Simulation summary

compound	symmetry	functional	result
MnAlSi2	Pnma	r2SCAN meta-GGA	unit cell volume 210.9 Å³; number of formula units Z 4
C₉H₁₃NO₅	P1̄, triclinic	r²SCAN+rVV10	cell volume V 483.8 Å³; number of atoms in the cell 56; volume per atom 8.640 Å³
Hg1 Nb6 S14	P1, triclinic	r²SCAN+rVV10	volume of the unit cell 412.2 Å³; number of atoms in the cell 21
P1 Pd1 Ti1	Pnma, orthorhombic	DFT (PBEsol)	volume of the conventional unit cell 167.5 Å³; number of formula units Z 4
LuZnAsO	P4/nmm	PET-MAD-S 1.6 (machine-learned potential)	conventional cell volume (Z = 2) 132.0 Å³
Ca8 N6 Sr1	C2/m, monoclinic	r2SCAN meta-GGA	cell volume 525.6 Å³; number of atoms in the cell 30; volume per atom 17.52 Å³
I6 In1 K3 Tl2	Cm, monoclinic	r2SCAN meta-GGA	unit cell volume 1068 Å³; number of atoms in the cell 24
Li2MgSnSe4	I-4	r²SCAN+rVV10	cell volume V (Z = 2) 406.4 Å³
B2 CoBe	-	r2SCAN meta-GGA	unit-cell volume 17.04 Å³; number of atoms in the cell 2
rutile magnesium fluoride	P4₂/mnm, tetragonal	PBE+D3(BJ)	unit cell volume (Z = 2) 66.90 Å³; volume per atom 11.15 Å³
MgScNi4	F-43m	MACE-MPA-0 (machine-learned potential)	cell volume V 321.1 Å³; number of atoms in the cell 24; volume per atom 13.38 Å³
Mg2PtSi2	P4/mbm	r²SCAN+SOC	volume of the unit cell 167.3 Å³; number of formula units Z 2
Au1 Cr4 In1 Se8	F4̄3m, cubic	DFT (PBEsol)	unit cell volume 1197 Å³; number of atoms in the cell 56; volume per atom 21.38 Å³
Na2 S1 Se1	P6₃mc, hexagonal	HSE06 hybrid DFT	unit cell volume 190.8 Å³; number of formula units Z 2
Ag2 S3 Te1	Cc, monoclinic	DFT (PBEsol)	cell volume 523.7 Å³; number of formula units Z 4
Au1 Mg8 Pd2 Pt4 Zn1	P2/m, monoclinic	HSE06 hybrid DFT	unit cell volume (16 atoms) 257.4 Å³
Hf1 Si1 Ti1	F4̄3m, cubic	DFT (PBE)	volume of the unit cell (12 atoms) 244.1 Å³; volume per atom 20.34 Å³
Al1 Ga1 In4 P6	Cm, monoclinic	LAK	cell volume (Z = 2) 591.4 Å³; volume per atom 24.64 Å³
α2-Ti₃Ga	-	r2SCAN meta-GGA	cell volume V (8 atoms) 129.3 Å³
half-Heusler lanthanum platinum bismuthide	-	DFT-LDA	volume of the conventional unit cell (12 atoms) 316.1 Å³
alpha-GeTe	R3m	RPBE	cell volume V (hexagonal axes) 178.4 Å³; number of formula units Z 3; volume per atom 29.73 Å³
GdCoSi3	Fmm2	r2SCAN meta-GGA	unit cell volume (20 atoms) 312.5 Å³
NbAsO₅ (niobium oxide arsenate)	C2/c, monoclinic	r²SCAN+rVV10	conventional cell volume (Z = 4) 298.5 Å³
L12 Ni3Pt	Pm-3m	vdW-DF-C09	volume of the unit cell (Z = 1) 46.90 Å³
S1 Se3 Sn4	R3̄m, rhombohedral	DFT (PBEsol)	unit cell volume (hexagonal axes) 614.7 Å³; number of atoms in the cell 24; volume per atom 25.61 Å³
Pd2Ge	P63/mmc	PET-MAD-S 1.6 (machine-learned potential)	unit-cell volume 89.12 Å³; number of formula units Z 2
N4 Sc1 Zr3	Pm3̄m, cubic	DFT (PBE)	unit-cell volume 95.57 Å³; number of formula units Z 1
Ag3In	P63/mmc	DFT (PBEsol)	unit cell volume (8 atoms) 141.8 Å³
C3 N1 V6	R3, rhombohedral	r²SCAN+SOC	volume of the unit cell (hexagonal axes) 301.5 Å³; number of formula units Z 3; volume per atom 10.05 Å³
Ge4 Si1	Imma, orthorhombic	DFT (PBE)	unit-cell volume 464.1 Å³; number of formula units Z 4
GaBSb2	R3m	PET-OMAD-S (machine-learned potential)	cell volume V (hexagonal axes, Z = 3) 273.3 Å³
H2 La2 S1 Te1	P3̄m1, trigonal	optPBE-vdW	volume of the unit cell (6 atoms) 124.2 Å³